DFT results

## PbRhSc in Pnma
rVV10 results
remark: doubtful: it includes the strain energy of another functional's geometry
energy of formation: -0.4 eV per atom

## Pt₈Ni₂Fe in C2/m
DFT-r2SCAN results
resistivity times mean free path along worst axis: 16.4 ×10⁻¹⁶ Ω m²
spin polarisation of current: 22 %

## ZnCo₃YB in P6/mmm
DFT-r2SCAN results
interband ε2 (0.5 eV): 41
interband ε2 (0.75 eV): 46
interband ε2 (1 eV): 47
interband ε2 (1.25 eV): 32
interband ε2 (1.5 eV): 25
interband ε2 (2 eV): 17

## ZrSi₂C₃ in Pmm2
HLE17 results
remark: doubtful
mean electron mass: 0.45 electron masses

## Mn4Ru4Rh4Si3Ge in P-43m
DFT-PBEsol results
net moment: 1.0 μB per atom

## Cs2Ni3S4 in P63/mmc, P on S's site, site 4e at 0 0 0.15
r2SCAN+rVV10 with HSE06 band edges results
emission width at 300 K (hole capture at charge -1): 0.27 eV

## PtRuMoTa in Pmmm
DFT-r2SCAN results
nearest neighbours (Mo–Ru): 2.77 Å
nearest neighbours (Ta–Pt): 2.77 Å

## Pb₂BO₃Br in P321
DFT-r2SCAN results
largest Pockels coefficient: 3.00 pm/V
largest n3r: 24.0 pm/V
largest n3r over the permittivity along the field: 2.21 pm/V